Formula; Symmetry; Theory; Cell volume (hexagonal axes, 18 atoms) [Å³]
HgS; #160; AM05; 463.3